Calculated properties

Crystal & Space group & System & Functional & Result \\
\hline
Mo$_{2}$ZnMnO$_{8}$ & #3 & 1 + 1 superlattice & PBEsol+DMFT & largest long-lived d-shell local moment in the paramagnetic state 4.723 Bohr magnetons; largest instantaneous d-electron local moment 4.754 Bohr magnetons \\
CrScSr$_{3}$O$_{6}$ & #167 & neutral vacancy on the oxygen sublattice (VO), O-rich & r2SCAN+U & change in total magnetic moment 0.0 Bohr magnetons \\